DFT results

| Compound | Space group | Case | Method | Remark | Result |
|---|---|---|---|---|---|
| Ba₃Ag₄In₄ intermetallic | No. 12 | - | DFT (r2SCAN) | - | product of resistivity and electron mean free path along the least favourable axis 41.9 ×10⁻¹⁶ Ω m² |
| Ba₂ZnSbP | No. 11 | (001)-oriented surface, Ba-terminated, with Sb beneath, from the bulk band edges | hybrid DFT (HSE06) | - | surface EA 1.47 eV |
| Y₂NiRhAl intermetallic | No. 44 | - | DFT (r2SCAN) | - | bulk modulus 104 GPa |
| Hf3Zr3MnSn2 | P-62m | - | DFT (r2SCAN) | - | total DOS at the Fermi energy calculated with SOC 0.81 per eV per atom |
| Ga₄AlBN₄BiSb | No. 8 | - | hybrid DFT (HSE06) | doubtful: it includes the strain energy of another functional's geometry | mixing enthalpy with respect to Cm Ga₄AlBN₄Sb₂ and Cm Ga₄AlBN₄Bi₂ 32.26 meV per atom |
| P₂Te₃ | No. 14 | - | r2SCAN+rVV10 | - | V/N 29.7 Å^3/atom |
| Pd(100) deposited on cubic C(100) | - | - | r2SCAN+rVV10 | - | shortest nearest-neighbour distance across the interface 2.00 angstrom |
| Ca₄LaAg₂ intermetallic | No. 11 | - | DFT (r2SCAN) | - | N(EF) 0.83 per eV per atom |
| rubidium cadmium gold sulfide (RbCdAuS₂) | No. 54 | T = 300 K | r2SCAN+rVV10 | - | median mean free path of heat-carrying phonons 6.8 nm; median group velocity of heat-carrying phonons 1.2 km/s; median lifetime of the phonons responsible for heat conduction 5.8 ps |
| MgScZr intermetallic | No. 156 | - | DFT (r2SCAN) | - | lowest zone-center optical phonon frequency (negative if imaginary) 102.1 cm-1; 300 K lattice-scattering resistivity in the basal plane 97.79 μΩ-cm; phonon-limited resistivity along the c axis at 300 K 222.8 μΩ-cm; EPC constant λ 0.675; mean free path le of conduction electrons at 300 K 1.880 nm |
| V₂AlC(0001) deposited on LuTaO₄(010) | - | - | r2SCAN+rVV10 | - | shortest nearest-neighbour distance across the interface 1.99 angstrom; interfacial dipole shift 0.562 eV |
| CmMoO₄Cl | No. 7 | - | DFT (r2SCAN) | - | average Bader volume of Cm 17.1 Å³; average atomic basin volume of molybdenum from Bader analysis 9.8 Å³; average atomic basin volume of oxygen from Bader analysis 13.6 Å³; average atomic basin volume of chlorine from Bader analysis 26.3 Å³ |
| MnF3 | P-1 | - | r2SCAN+U | - | average atomic basin volume of manganese from Bader analysis 7.5 Å³; average atomic basin volume of fluorine from Bader analysis 14.5 Å³ |
| barium gold phosphide (Ba₂AuP) | No. 166 | - | DFT (PBEsol) | - | lowest zone-center optical phonon frequency (negative if imaginary) 57.45 cm-1 |
| DyZnPO | No. 166 | - | DFT (r2SCAN) | - | vibrational frequency with the highest IR intensity 295 cm-1; intensity of the strongest infrared line 1039 km/mol; total intensity of the IR-active modes 3047 km/mol; highest polar LO phonon frequency 568 cm-1 |
| lead zirconium titanium oxide (Pb₃ZrTi₂O₉) | No. 8 | p-type transport | HSE06 with spin–orbit coupling | - | absolute Seebeck coefficient S(T = 300 K) at doping level N = 1e+18 cm⁻³ 494 μV/K; absolute Seebeck coefficient S(T = 300 K) at doping level N = 1e+19 cm⁻³ 297 μV/K; absolute Seebeck coefficient S(T = 300 K) at doping level N = 1e+20 cm⁻³ 120 μV/K; absolute Seebeck coefficient S(T = 300 K) at doping level N = 1e+21 cm⁻³ 26 μV/K |
| barium palladium sulfide (BaPd₂S₄) | No. 11 | (010)-oriented surface, terminated by a half layer of PdS₂, with BaPdS₂ beneath | DFT (r2SCAN) | - | work function 5.12 eV |
| Hf₂SeS₃ | No. 164 | free carriers (electrons) | HSE06 with spin–orbit coupling | - | (PF/τ)_max (300 K) 15 ×10¹⁰ W/(m K² s); (PF/τ)_max (600 K) 49 ×10¹⁰ W/(m K² s); (PF/τ)_max (900 K) 85 ×10¹⁰ W/(m K² s) |
| HgGa4As4Se | R3m | electrons | r2SCAN with spin–orbit coupling | The undoped crystal's own electrons and holes change the coefficient by 10 μV/K or more up to 10¹⁸ per cm³ at 900 K, and the second set's often at heavier doping and lower temperature too. Those values hang on the gap, and on giving electrons and holes the same relaxation time. r2SCAN usually makes a gap too narrow. HSE06 gives these bands a gap of 0.90 eV | absolute Seebeck coefficient S(T = 600 K) at doping level N = 1e+18 cm⁻³ -207 μV/K; absolute Seebeck coefficient S(T = 600 K) at doping level N = 1e+19 cm⁻³ -79 μV/K |
| MnPdAu₂ intermetallic | No. 123 | - | DFT (r2SCAN) | - | largest local spin moment inside an integration sphere 4.36 μB |
| Zr₂ON₂ | No. 1 | - | DFT (r2SCAN) | - | ΔHf -2.40 eV atom⁻¹ |
| PdAuZn | I4mm | +2.25% biaxial strain in the (001) plane | PET-OMAD-S (machine-learned potential) | without LO-TO splitting | ω_max(Γ) 193 cm-1 |
| RhPt₅Cu₂ intermetallic | No. 55 | - | DFT (r2SCAN) | - | L* (CIELAB colour) 89; a* coordinate in CIELAB color space -2; CIE 1976 b* coordinate 4; CIELAB chroma C* 4 |
| Sn₄BiSbTe₂ | No. 10 | - | r2SCAN+rVV10 | - | EF-referenced center of mass of the occupied Te 5s partial DOS -11.49 eV; per-atom electron population of the occupied Te(5p) states 4.2; EF-referenced center of mass of the occupied Te 5p partial DOS -3.08 eV |